First-principles data

The Si-Sr pair (Si_Hf–Sr_Hf) in monoclinic HfO2 (space group P2_1/c, no. 14) was studied in hybrid DFT (HSE06) (remark: the host may rearrange around Si_Hf–Sr_Hf(+1); a lower state of Si_Hf–Sr_Hf(+1) may be missing; the host may rearrange around Sr_Hf(+2)), where its binding energy (positive if they attract) (Fermi level at the host's own trapped hole's level) equals 0.87 eV.
The vacancy-H pair (V_O–H_i) in monoclinic ZrO2 (space group P2_1/c, no. 14) was studied in hybrid DFT (HSE06) (remark: the atom fills the vacancy), where its binding energy (positive if they attract) (v_O(0) + H_i(+1) → v_O–H_i(+1)) equals 2.67 eV and its binding energy (positive if they attract) (v_O(+1) + H_i(-1) → v_O–H_i(0)) equals 1.77 eV.
Within hybrid DFT (HSE06), the W-Y pair (W_Hf–Y_Hf) in ordered Hf0.5Zr0.5O2 (space group Pc, no. 7) (an ordered alloy) is found to have a binding energy (positive if they attract) (W_Hf(+2) + Y_Hf(-1) → W_Hf–Y_Hf(+1)) of 0.44 eV, a binding energy (positive if they attract) (W_Hf(+1) + Y_Hf(-1) → W_Hf–Y_Hf(0)) of 0.25 eV, a binding energy (positive if they attract) (W_Hf(0) + Y_Hf(-1) → W_Hf–Y_Hf(-1)) of 0.01 eV and a binding energy (positive if they attract) (W_Hf(-1) + Y_Hf(-1) → W_Hf–Y_Hf(-2)) of -0.09 eV.